crystal & symmetry & case & method & remark & result & experimental value \\
\hline
RbV(SO4)2 & R-3 & - & r2SCAN+U & - & effective density of valence states at 300 K 6.6e+20 per cm³; distance to the next valence band of its spin 0.10 eV; distance to the valence top of the other spin 1.53 eV & - \\
Ba3Bi2TeO9 & P-3c1 & (0001) surface, ending in half a plane of Te over 3 O, from the bulk band edges & r2SCAN & - & surface electron affinity 1.63 eV & - \\
intermetallic Sr3IrIn & Pmmn & - & r2SCAN & metallic, and in good metals electrons carry most of the heat & bulk over shear modulus 2.31; longitudinal sound speed 2.59 km/s; transverse sound speed 1.36 km/s; mean sound speed 1.52 km/s; Debye temperature 137 K; minimum lattice thermal conductivity 0.27 W/(m K) & - \\
Ba2Mg(BO3)2 & R-3m & V_B defect & r2SCAN with HSE06 band edges & further charges may be stable & emission width at 300 K (electron capture at charge -2) 0.61 eV & - \\
intermetallic ScTi2Ga4 & I4/mmm & Sc_Ga^{×} defect, 28-atom simulation cell, with respect to the elemental phases & MACE-MPA-0 (machine-learned potential) & - & defect formation energy 1.27 eV & - \\
calcium lanthanum chromium oxide (CaLa2CrO6) & R-3 & - & r2SCAN & doubtful: the run may have ended in a false, metastable or unconverged electronic or spin state & density of states within about 0.2 eV of the Fermi level 0.525 states/eV per atom; spin polarisation near the Fermi level 100 % & - \\
intermetallic BaSrMgBi2 & Cmc21 & holes & HSE06 with spin–orbit coupling & - & Seebeck coefficient at 300 K (doping 1e+18 per cm³) 307 μV/K; Seebeck coefficient at 300 K (doping 1e+19 per cm³) 142 μV/K; Seebeck coefficient at 300 K (doping 1e+20 per cm³) 62 μV/K & - \\
Ru5PtGa6 & Immm & - & r2SCAN & - & mean Bader charge (Ru) -0.56 e; mean Bader charge (Pt) -0.95 e; mean Bader charge (Ga) 0.63 e & - \\
Mg6HfS8 & Fm-3m & - & r2SCAN & - & volume 18.9 Å³ per atom & - \\
BaMn(SO4)2 & C2/m & - & r2SCAN+U shifted to the HSE06 gap & - & refractive index at 589 nm (at 15° from a) 1.62; refractive index at 589 nm (along b) 1.63; refractive index at 589 nm (at 20° from c) 1.65 & - \\
AlGa3S2Se4 & Cm & - & vdW-DF3-opt2 & doubtful: it includes the strain energy of another functional's geometry & energy of formation -0.68 eV per atom & - \\
Ta2Ru5B2As & P4/mbm & - & r2SCAN & - & mean Bader basin volume (Ta) 12.9 Å³; mean Bader basin volume (Ru) 14.7 Å³; mean Bader basin volume (B) 7.2 Å³; mean Bader basin volume (As) 13.5 Å³ & - \\
rhombohedral BaTiO3 & - & - & PET-OMAD-S (machine-learned potential) & - & elastic constant C44 39.32 GPa; Poisson's ratio (Hill average) 0.302; longitudinal speed of sound in a polycrystal 5.511 km/s; transverse speed of sound in a polycrystal 2.933 km/s; elastic Debye temperature 417.3 K & BaTiO3 (P4mm): Poisson's ratio = 0.3 (ceramic, approximate value), longitudinal speed of sound = 5.5 km/s, transverse speed of sound = 2.9 km/s \\
Cu2HgGeTe2Se2 & C2 & Er_Hg defect & r2SCAN+rVV10 with HSE06 band edges & 4f levels left out & transition level above valence band (+1/0) 0.42 eV; transition level below conduction band (+1/0) 0.00 eV & - \\
Be2Hg2Zn3Te7 & R3m & - & r2SCAN+rVV10 & - & mean electron mass 0.10 electron masses & - \\
C11b Cr2Al & I4/mmm & at a pressure of 6 GPa & optB88-vdW & - & density of states within about 0.2 eV of the Fermi level 0.841 states/eV per atom; mean Fermi velocity 2.792 10⁵ m/s & - \\